Simulation summary

Task: estimate the r²SCAN+U, at 300 K with vibrations result for CaMn4O5 in I-4.
Answer: atomic volume at 300 K with phonon contributions (r2SCAN+U) 14.03 A^3/atom